* Be3As2 (space group #142): r²SCAN total magnetic moment per formula unit 0.00 Bohr magnetons
* Cs3Mo2I9 (space group #164): r2SCAN+rVV10 total magnetic moment per formula unit 0.00 Bohr magnetons
* CrMn5Fe2 (space group #139): r²SCAN total magnetic moment per formula unit 10.82 Bohr magnetons
* Ni2OF2 (space group #164): r2SCAN+rVV10 total magnetic moment per formula unit 0.00 Bohr magnetons